First-principles data

AM05 gives ScMn2Sb2 (P-3m1, trigonal) a net magnetic moment of 0.00 μB/formula unit.
GGA-PBE gives Ti3Ni3B (Fd-3m, cubic) a net magnetic moment of 0.00 μB/formula unit.